Computed values

Crystal; Symmetry; Method; Lattice parameter along the a axis [angstrom]; Unit-cell parameter c [angstrom]
rhombohedral B5PAs3Sb; R3m; DFT-r2SCAN; 3.419; 41.92